DFT results

| Crystal | Space group | System | Method | Remark | Energy of formation [eV per atom] | expt. |
|---|---|---|---|---|---|---|
| Hf$_2$Ni$_8$AgHg | P-4m2, no. 115 | 1 + 1 superlattice | DFT-r2SCAN | - | -0.31 | - |
| α-La(IO$_3$)$_3$ | - | - | DFT-r2SCAN | - | -1.06 | La(IO3)3 (phase not stated): formation enthalpy = -1397 kJ/mol (298.15 K) |
| LiLa$_4$AlO$_8$ | Cmmm, no. 65 | - | DFT-r2SCAN | - | -3.47 | - |
| Cu$_3$Ag | P4/nmm, no. 129 | - | DFT-r2SCAN | - | 0.08 | - |
| Sn$_4$PoSe$_3$ | Pm, no. 6 | - | r2SCAN+rVV10 | - | -0.37 | - |
| SrTi(AsO$_4$)$_2$ | C2/m, no. 12 | - | DFT-r2SCAN | - | -2.27 | - |
| Ti$_2$TaGe | Fm-3m, no. 225 | - | rVV10 | - | -0.21 | - |
| ZrZnAl$_2$ | P4/mmm, no. 123 | - | DFT-r2SCAN | - | -0.52 | - |
| Lu6 S1 Se1 Te1 | Cm | - | WC | doubtful: it includes the strain energy of another functional's geometry | -0.98 | - |
| LaAu6Ga4 | P-6m2 | - | DFT-r2SCAN | - | -0.44 | - |
| FrTaSiS$_5$ | P-1, no. 2 | - | r2SCAN+rVV10 | - | -1.15 | - |
| B2Cl3I3 | P-6 | - | DFT (LDA) | doubtful: it relaxed to a cell whose proportions differ from the given one's by over 8% | -0.71 | - |
| Sr$_2$HFCl$_2$ | P-4m2, no. 115 | - | TPSS | - | -2.47 | - |
| Sc2CoGeSi | C2/m | - | DFT-r2SCAN | - | -0.83 | - |
| NbMnFeSn | F-43m, no. 216 | - | DFT-r2SCAN | - | 0.00 | - |
| Eu(OH)I | C2/m, no. 12 | - | DFT-r2SCAN | - | -1.98 | - |
| C12H14Cl2I4N2Pb | P21/c | - | r2SCAN+rVV10 | - | -0.20 | - |
| LaSc$_2$Zr | R3m, no. 160 | - | DFT-r2SCAN | - | 0.08 | - |
| LaY$_3$O$_6$ | C2, no. 5 | - | DFT-r2SCAN | - | -3.80 | - |
| CaLa$_{12}$Ni$_6$ | Im-3, no. 204 | - | DFT-r2SCAN | - | -0.18 | - |
| Sc3Zr3MnAs2 | P-62m | - | DFT-r2SCAN | - | -0.70 | - |
| MgBeTe2 | Pmc21 | - | r2SCAN+rVV10 | - | -0.69 | - |
| AuInTe$_2$ | P-4m2, no. 115 | - | DFT-r2SCAN | - | -0.29 | - |
| Zn2Fe3Ge | R-3m | - | WC | doubtful: it includes the strain energy of another functional's geometry | 0.05 | - |